Simulation summary

| compound | space group | theory | remark | result |
|---|---|---|---|---|
| Mg1 Se2 Zn1 | P6$_3$mc | LDA | - | cell volume V (8 atoms) 190.3 Å³; volume per atom 23.79 Å³ |
| Ge1 Mg1 O3 | C2/m | PBE | - | cell volume V 226.1 Å³; number of formula units Z 4 |
| Co1 Ta2 Zn1 | P4/mmm | PET-OMat-S (machine-learned potential) | - | cell volume V (4 atoms) 60.72 Å³; volume per atom 15.18 Å³ |
| K2 P2 Th1 | P$\bar{3}$m1 | r2SCAN+rVV10 | - | cell volume V 147.0 Å³; number of atoms in the cell 5; volume per atom 29.40 Å³ |
| O2 Sn1 | P2$_1$/c | optB88-vdW | doubtful: it relaxed to a cell whose proportions differ from the given one's by over 8% | cell volume V (Z = 8) 288.6 Å³; volume per atom 12.02 Å³ |
| In4 Pt4 Y1 | P4$_2$/nmc | r2SCAN | - | cell volume V (18 atoms) 395.6 Å³; volume per atom 21.98 Å³ |
| Al3Si | Pm-3m | LDA | - | cell volume V 60.50 Å³; number of formula units Z 1 |
| Al1 Nb1 Ru2 | Fm$\bar{3}$m | LAK | - | cell volume V (16 atoms) 240.8 Å³ |
| Bi3SbS6 | P21/m | r2SCAN+rVV10 | - | cell volume V (20 atoms) 519.0 Å³ |
| Ag1 Bi1 O2 | R$\bar{3}$m | PBE+D3(BJ) | - | cell volume V (hexagonal axes) 221.6 Å³; number of atoms in the cell 12 |
| Ca6 Ge1 S12 Sn2 Sr3 | Pmm2 | r2SCAN+rVV10 | - | cell volume V 579.1 Å³; number of formula units Z 1 |
| Ba3 O7 Ru2 | I4/mmm | MACE-MPA-0 (machine-learned potential) | - | cell volume V (Z = 2) 357.6 Å³ |